Crystal	Space group	Case	Method	Remark	Result
KPb₂Br₅	I4/mcm	electron transport	HSE06 with spin–orbit coupling	-	Seebeck coefficient at 900 K and a carrier concentration of 1e+18 cm⁻³ -662 uV/K; Seebeck coefficient at 900 K and a carrier concentration of 1e+19 cm⁻³ -464 uV/K; Seebeck coefficient at 900 K and a carrier concentration of 1e+20 cm⁻³ -270 uV/K; Seebeck coefficient at 900 K and a carrier concentration of 1e+21 cm⁻³ -107 uV/K
PbGe₄Se₅	C2/m	-	r2SCAN	-	V_zz(Pb) -1.20 ×10²¹ V/m²; Pb-site field-gradient asymmetry parameter 0.89
Ba₃Pd₃Zn₃CdSi₂	Cm	-	rev-vdW-DF2	doubtful: it includes the strain energy of another functional's geometry	formation energy -0.44 eV/atom
CaLa₂Ni₄Al₂	C2/m	-	r2SCAN	-	hyperbolic bandwidth 0.00 eV; absorptive part ε_2 of the interband dielectric function averaged from 800 to 2500 nm 38
LiTaO₂	P6₃/mmc	S atom occupying an O lattice site, in the growth environment that most promotes this defect	r2SCAN with HSE06 band edges	-	formation energy for E_F in the middle of the band gap 1.79 eV
LiCa₂FeN₂	P4₂/mnm	-	r2SCAN	-	N quadrupolar coupling constant C_Q (absolute value) 0.782 MHz; highest nuclear quadrupole resonance frequency of nitrogen 0.696 MHz
Ir3Ge2P2	P21/c	-	r2SCAN	-	P 3p electron count per atom (filled states) 3.3; mean energy of the filled phosphorus 3p states measured from the Fermi level -4.93 eV
ScRhCoIn(110) slab	F4̄3m	d_slab = 6.6 Å	SevenNet-0 (machine-learned potential)	-	surface energy 1.45 J/m^2